Simulation summary

| formula | symmetry | system | method | remark | result |
|---|---|---|---|---|---|
| SrHfP2O8 | P-3, trigonal | - | r²SCAN | - | hull distance 28 meV atom⁻¹; cohesive energy 6.20 eV per atom; ρ 4.60 g cm⁻³; formation energy with SOC -3.058 eV per atom |
| NaSnS2 | R-3m | (10-14) surface, ending in NaSnS2 over NaSnS2 | r²SCAN | - | mean in-plane tensile surface stress 0.2 N/m |
| (0001)-oriented Zn2CuCa2P3 surface | P63/mmc, hexagonal | terminated by Zn over P, from the bulk band edges | r²SCAN | - | surface ionization energy 3.85 eV |
| Pt5Cu6Ag | Cmmm | - | r²SCAN | - | imaginary part of the dielectric constant due to interband transitions at 3 eV 12; imaginary part of the dielectric constant due to interband transitions at 5 eV 5.3 |
| W7MoSe16 | P-6m2 | Re on Mo's site, in the growth that favours it most | r2SCAN+rVV10 with HSE06 band edges | - | formation energy for EF in the middle of the band gap 0.77 eV |
| TaZrB4 | Immm, orthorhombic | - | the bands' velocities (r2SCAN, with PBEsol's spin-orbit correction) | - | ħω_p (r2SCAN, incl. any SOC correction) 7.12 eV |
| InVTiC | P-3m1, trigonal | - | r²SCAN | - | single-crystal elastic constant C11 294 GPa; single-crystal elastic constant C12 60.3 GPa; single-crystal elastic constant C13 79.2 GPa; single-crystal elastic constant C33 274 GPa; single-crystal elastic constant C44 103 GPa; single-crystal elastic constant C14 -0.3 GPa |
| PdSi3As2 | P1, triclinic | - | r²SCAN | - | g(EF) 0.016 per eV per atom |
| Zn5CuTi4 | P4/mmm, tetragonal | - | r²SCAN | - | g(EF) 0.43 per eV per atom |
| ErI3O9 | P21/c, monoclinic | - | r²SCAN | - | single-crystal elastic constant C11 96.1 GPa; single-crystal elastic constant C12 2.5 GPa; single-crystal elastic constant C13 12.2 GPa; single-crystal elastic constant C22 26.5 GPa; single-crystal elastic constant C23 10.9 GPa; single-crystal elastic constant C33 55.2 GPa |
| Tl2Ti2O7 | C2/m | - | r²SCAN | - | heat of formation -2.12 eV per atom |
| VBiSiO6 | Pc, monoclinic | - | r2SCAN+rVV10 | - | ρ 5.27 g cm⁻³; energy relative to competing phases 38 meV atom⁻¹; cohesive energy 5.69 eV per atom |
| InLa3O6 | Cmc21, orthorhombic | electrons as charge carriers | HSE06 + SOC | - | thermoelectric power (TEP) at 300 K with doping of 1e+18 per cubic centimetre -414 uV/K; thermoelectric power (TEP) at 300 K with doping of 1e+19 per cubic centimetre -223 uV/K; thermoelectric power (TEP) at 300 K with doping of 1e+20 per cubic centimetre -75 uV/K |
| Mg5MnPt6 | Immm | - | PBEsol+DMFT | not the ground state | maximum dynamically screened moment of a d shell in the paramagnetic state 3.961 μB; largest equal-time local magnetic moment of any d shell 4.053 μB |
| CsCl-type GaIr | Pm-3m, cubic | electrons as charge carriers | r2SCAN + SOC | The undoped crystal's own electrons and holes change the coefficient by 10 μV/K or more up to 10²¹ per cm³ at 300 K, up to 10²¹ at 600 K and up to 10²¹ at 900 K, and the second set's often at heavier doping and lower temperature too. Those values hang on the overlap, and on giving electrons and holes the same relaxation time | thermoelectric power (TEP) at 900 K with doping of 1e+18 per cubic centimetre -7 uV/K; thermoelectric power (TEP) at 900 K with doping of 1e+19 per cubic centimetre -7 uV/K; thermoelectric power (TEP) at 900 K with doping of 1e+20 per cubic centimetre -8 uV/K; thermoelectric power (TEP) at 900 K with doping of 1e+21 per cubic centimetre -10 uV/K |
| C9H5ClINO | P21/c, monoclinic | - | r2SCAN+rVV10 | - | mean net atomic charge of C from Bader analysis 0.10 e; mean net atomic charge of H from Bader analysis 0.07 e; mean net atomic charge of O from Bader analysis -0.76 e; mean net atomic charge of N from Bader analysis -0.57 e; mean net atomic charge of I from Bader analysis 0.29 e; mean net atomic charge of Cl from Bader analysis -0.18 e |